| Compound | Space group | Theory | Remark | Result | measured |
|---|---|---|---|---|---|
| Pd3Cu on amorphous ZrO2 | - | r2SCAN | a learned potential made the glass; this method failed a lab check: effective work function on HfO₂ | effective work function 4.811 eV | - |
| stannite-type SnMgCu2S4 | - | HSE06 + SOC | - | undoped conductivity over relaxation time (900 K) 0.00078 ×10¹⁸ per Ω m s | - |
| In2Zn2NiPdNb2 | P-4m2 | MACE-MPA-0 (machine-learned potential) | doubtful: it relaxed to a cell whose proportions differ from the given one's by over 8% | lowest optical phonon at the zone centre (negative if imaginary) 63.40 cm⁻¹ | - |
| Na4P2O7 | P212121 | r2SCAN | - | energy above hull 0.0 meV/atom; cohesive energy 4.80 eV/atom; density 2.63 g/cm³ | density = 2.53 g/cm³ (298 K) |
| Cr10GaNa7O20 | R3m | r²SCAN+U | - | volume 10.3 Å³ per atom | - |
| amorphous Si52Li23B16La9 oxide | - | r²SCAN+rVV10 | a learned potential made the glass | density 2.83 g/cm³ | - |
| URb3O4 | Cmmm | r²SCAN+U | - | electron density of states mass 0.84 m_e; effective density of conduction states at 300 K 1.9e+19 per cm³; distance to the next conduction band of its spin 0.25 eV; hole density of states mass 28 m_e; effective density of valence states at 300 K 3.8e+21 per cm³; distance to the next valence band of its spin 1.12 eV | - |
| Hf5Mn4Pt | P4/mmm | r2SCAN | - | nearest neighbours (Hf–Mn) 2.71 Å; nearest neighbours (Hf–Pt) 2.84 Å | - |
| HfMgCs2O4 | I-4 | PBE0 | without LO-TO splitting | top optical phonon 799 cm⁻¹ | - |
| C4H5N3Se5 | P-1 | rVV10 | - | volume 15.7 Å³ per atom | - |
| SrTe2 | C2/c | HSE06 | - | calculated least direct gap 0.81 eV; calculated band gap with spin-orbit coupling 0.65 eV; calculated least direct gap with spin-orbit coupling 0.70 eV | - |
| VBrCl3 | P21/m | r²SCAN+U+rVV10 shifted to the HSE06 gap | - | refractive index at long wavelengths 1.90; electronic permittivity 3.62; refractive index at 589 nm 2.00; birefringence at long wavelengths 0.085; birefringence at 589 nm 0.126; onset of direct absorption at 1 per μm 2.91 eV | - |
| CrCs4GeBr12 | R-3m | MACE-MPA-0 (machine-learned potential) | - | volume 37.8 Å³ per atom | - |
| GaYSi | P3m1 | r2SCAN | - | nearest neighbours (Ga–Si) 2.38 Å; nearest neighbours (Y–Ga) 3.01 Å | - |
| MgSr3GeP4 | P-42m | r2SCAN | - | volume 31.3 Å³ per atom | - |
| BaAgIn2Sn | I4mm | r2SCAN | - | interband ε2 (3 eV) 13; interband ε2 (5 eV) 3.8 | - |